Computed values

Compound & Space group & Functional & Remark & Result & expt. \\
\hline
Na3AuO3 & P42/mnm & DFT (r2SCAN) & - & energy above the ground-state hull 0.0 meV atom⁻¹; cohesive energy Ec 3.37 eV/atom; mass per unit volume 5.28 g cm⁻³; formation energy with SOC -1.221 eV/atom & density = 5.2 g/cm³ \\
Ba3PaPu2O9 & C2/m & r2SCAN+U & - & energy above the ground-state hull 37 meV atom⁻¹; mass per unit volume 8.13 g cm⁻³ & - \\
Ba1 Cu2 H4 & Cc & DFT (r2SCAN) & - & energy above the ground-state hull 48 meV atom⁻¹; cohesive energy Ec 2.99 eV/atom; mass per unit volume 5.00 g cm⁻³ & - \\
At1 Sb1 Te1 & C2/m & r2SCAN+rVV10 & - & energy above the ground-state hull 0.0 meV atom⁻¹; mass per unit volume 6.89 g cm⁻³; formation energy with SOC -0.163 eV/atom & - \\
Ni1 O4 Rh2 & I4₁md & r2SCAN+U & - & energy above the ground-state hull 50 meV atom⁻¹; mass per unit volume 7.08 g cm⁻³ & - \\
Ca1 Mn1 O24 Sr7 Ti7 & R3m & r2SCAN+U & - & energy above the ground-state hull 10 meV atom⁻¹; mass per unit volume 5.03 g cm⁻³ & - \\
Au1 Cl2 Se6 & P1̄ & r2SCAN+rVV10 & - & energy above the ground-state hull 46 meV atom⁻¹; cohesive energy Ec 2.66 eV/atom; mass per unit volume 5.20 g cm⁻³; formation energy with SOC -0.142 eV/atom & - \\
YSbSe3 & P21/m & r2SCAN+rVV10 & - & energy above the ground-state hull 30 meV atom⁻¹; cohesive energy Ec 4.26 eV/atom; mass per unit volume 5.24 g cm⁻³; formation energy with SOC -1.205 eV/atom & - \\
Ce3 Cs4 Se8 Y1 & R3̄m & r2SCAN+rVV10 & - & energy above the ground-state hull 4 meV atom⁻¹; cohesive energy Ec 4.66 eV/atom; mass per unit volume 5.07 g cm⁻³ & - \\
Co2 Cr3 O12 & Pbcn & r2SCAN+U & - & energy above the ground-state hull 64 meV atom⁻¹; mass per unit volume 3.18 g cm⁻³ & - \\
Cr2 Mg1 O6 & C2/m & r2SCAN+U & - & energy above the ground-state hull 122 meV atom⁻¹; mass per unit volume 3.32 g cm⁻³ & - \\
Dy2 O14 S1 Te4 & P1̄ & DFT (r2SCAN) & 4f levels left out & energy above the ground-state hull 0.0 meV atom⁻¹; mass per unit volume 5.99 g cm⁻³; formation energy with SOC -1.919 eV/atom & - \\